| crystal | symmetry | theory | result |
|---|---|---|---|
| Pt4Sn3As2Se3 | R3 | DFT-r2SCAN | cell volume V (hexagonal axes) 730.1 Å³; number of formula units Z 3 |
| cubic TiS2 | - | DFT-HSE06 | unit cell volume (48 atoms) 938.9 Å³ |
| VCoSi | F-43m | DFT-r2SCAN | conventional cell volume (12 atoms) 155.8 Å³ |
| monoclinic NbHf2Te3SSe2 | #8 | r2SCAN+D3(BJ) | volume of the unit cell (18 atoms) 476.0 Å³ |